Simulation summary

formula	symmetry	method	large-polaron binding energy for holes [meV]	electron Fröhlich polaron binding energy [meV]
Bi₂BaO₆	P-31m, no. 162	r2SCAN	272	93
PdCs₂I₂Cl₄	I4/mmm, no. 139	r2SCAN	48	24
cubic CdS	F-43m, no. 216	r2SCAN	45	20
tetragonal MoSrO₄	-	r2SCAN	279	256